- La3Zn3Al2 (Cmcm): DFT-r2SCAN average QTAIM atomic volume of La 25.8 Å3, average QTAIM atomic volume of Zn 24.6 Å3, average QTAIM atomic volume of Al 20.9 Å3
- rhombohedral MgSiB (R3m, no. 160): DFT-r2SCAN lightness in the CIE L*a*b* color space 66, CIELAB a* -3, colour coordinate b* -10, chroma (C*_ab) 11
- CdZn2Se3 (Cmc21), bands: hse06, direction: fastest, kelvin: 300, field: 100, length: 50: ensemble Monte Carlo (on r2SCAN's valleys corrected by HSE06) peak electron drift velocity 1.83 10⁷ cm/s, applied field needed to bring electrons to 90% of their highest drift velocity 21 kV/cm, field strength at which the electron drift velocity v_d peaks 27 kV/cm, percentage fall in electron velocity from its maximum on doubling the field 32 %, electron drift velocity v_d at E = 100 kV/cm 0.84 10⁷ cm/s, average electron energy at 100 kV/cm 1.234 eV
- SrCa4Rh2 (Ima2): DFT-r2SCAN electron occupation of the 4d subshell per rhodium atom 9.1, mean energy of the filled rhodium 4d states measured from the Fermi level -1.66 eV
- orthorhombic Rb₂BrClF₈ (Immm, no. 71): r2SCAN shifted to the HSE06 gap threshold energy for direct absorption of 1 per micrometer 5.76 eV, calculated onset–gap separation (E_onset − E_gap) 0.68 eV, threshold energy for direct absorption of 10 per micrometer 6.46 eV, optical absorption coefficient for vertical transitions at a wavelength of 589 nm 0.00 per μm, η_max of an ideal 0.5 μm thick solar cell (direct transitions only) 0.0 %
- Ag3Al7 (P-1): DFT-r2SCAN C_abs/V of a small sphere in water (400–700 nm) 6.9 μm²/μm³, C_abs/V of a small sphere in water (700–1350 nm) 1.8 μm²/μm³
- Ag3(PF6)Br2 (C2/m): DFT-HSE06 calculated E_gap 3.20 eV
- MgSn5 (P-62m), +2.25% uniaxial strain along [0001], other dimensions held: DFT-PBEsol avg. NN distance r_NN 3.257 angstrom, longest center-to-vertex distance in the Sn coordination polyhedron 3.367 angstrom
- LiTiZnGa (Pmmm): DFT-HSE06 lowest q = 0 optical phonon frequency ν_opt (minus sign if imaginary) 72.49 cm⁻¹
- amorphous Si65Zr20Al15 oxide: DFT-r2SCAN (remark: a learned potential made the glass) static dielectric constant ε_0 6.000
- rhombohedral PbNb₂V₂O₁₁ (R3̄m, no. 166): DFT-HSE06 optical transition energy (median) 7.695 eV
- rhombohedral La₂NiSnO₆ (R3̄, no. 148): r2SCAN+U electron occupation of the 5s subshell per tin atom 0.6, VBM-referenced center of mass of the occupied Sn 5s partial DOS -6.90 eV, electron occupation of the 5p subshell per tin atom 0.8, VBM-referenced center of mass of the occupied Sn 5p partial DOS -4.29 eV, electron occupation of the 2p subshell per oxygen atom 5.0, VBM-referenced center of mass of the occupied O 2p partial DOS -2.52 eV
- hexagonal Zr₂CSb (P6₃/mmc, no. 194): HISS (remark: without LO-TO splitting) highest phonon wavenumber at q = 0 (without LO–TO splitting) 560 cm⁻¹
- trigonal LaCe₂YO₆ (P3m1, no. 156): DFT-r2SCAN bulk modulus B_0 129 GPa
- trigonal BaSrAg₂P₂ (P3̄m1, no. 164): r2SCAN+rVV10 and r2SCAN strongest infrared line wavenumber 227 cm⁻¹, integrated intensity of the strongest infrared absorption band 1474 km/mol, sum of infrared (IR) band intensities 2358 km/mol, highest LO frequency of the IR-active modes 271 cm⁻¹
- CaNiIn4 (Cmcm): the RPA on formation and cohesion (on r2SCAN's orbitals) RPA atomization energy per atom 2.93 eV atom⁻¹
- trigonal YbCd₂P₂ (P3̄m1, no. 164): MACE-MPA-0 (machine-learned potential) lowest q = 0 optical phonon frequency ν_opt (minus sign if imaginary) 83.25 cm⁻¹
- orthorhombic Cs₂BeHfTe₄ (Fddd, no. 70): r2SCAN+rVV10 convex hull distance ΔE_hull 32 meV per atom, crystal binding energy relative to isolated atoms 3.77 eV atom⁻¹, mass per unit volume 4.97 g/cm^3, SOC-corrected formation energy -0.999 eV atom⁻¹
- AgCuAsO4 (I-4), +1.5% shear strain between [100] and [001]: r2SCAN+D3(BJ) net spin moment 0.14 μB per atom
- Rh5Sn (C2/m): DFT-r2SCAN average QTAIM atomic volume of Rh 14.8 Å3, average QTAIM atomic volume of Sn 14.1 Å3
- orthorhombic CaFeN₃ (Pmma, no. 51): DFT-r2SCAN maximum sphere-projected spin moment 2.35 μB
- rhombohedral SrPdCl₆ (R3̄, no. 148): DFT-PBEsol elastic stiffness constant C33 45.29 GPa, elastic stiffness constant C44 13.14 GPa, polycrystalline transverse sound velocity 1.633 km/s, θ_D from elastic constants 187.1 K
- CH8GaN (C2/c): r2SCAN+rVV10 convex hull distance ΔE_hull 110 meV per atom, crystal binding energy relative to isolated atoms 3.25 eV atom⁻¹, mass per unit volume 1.67 g/cm^3
- Na4Sr2SiP4 (Cc): DFT-r2SCAN electron occupation of the 3p subshell per silicon atom 2.5, electron occupation of the 3p subshell per phosphorus atom 4.6, VBM-referenced center of mass of the occupied P 3p partial DOS -1.33 eV
- trigonal CoRhAsO₆ (P3̄1c, no. 163): r2SCAN+U d ln M/d ln V 0.01, bulk modulus B 146 GPa
- monoclinic Rb₃Ba₂NpSe₆ (C2/m, no. 12): r2SCAN+rVV10 convex hull distance ΔE_hull 31 meV per atom, crystal binding energy relative to isolated atoms 4.09 eV atom⁻¹, mass per unit volume 4.89 g/cm^3, SOC-corrected formation energy -1.762 eV atom⁻¹
- IrGaSn (I4/mmm): DFT-r2SCAN mean atomic volume 19.4 Å^3/atom
- tetragonal Ba₂AgPuO₆ (I4/m, no. 87): r2SCAN+U calculated E_gap 1.34 eV
- Mn4CoRu (Cmmm): DFT-r2SCAN saturation magnetization 0.13 T, P(E_F) -16 %
- tetragonal Ca₅Ag₂Ge (I4/mcm, no. 140): DFT-r2SCAN electronic DOS at the Fermi energy 0.40 per eV per atom
- orthorhombic C₁₂H₁₆Cu₂N₈ (Fdd2, no. 43): r2SCAN+rVV10 convex hull distance ΔE_hull 201 meV per atom, crystal binding energy relative to isolated atoms 4.66 eV atom⁻¹, mass per unit volume 1.81 g/cm^3
- monoclinic Cu₂ZnIn₂S₅ (Cm, no. 8), Cr-for-Zn substitution (CrZn): r2SCAN with HSE06 band edges emission FWHM at 300 K for electron capture in charge state +1 0.22 eV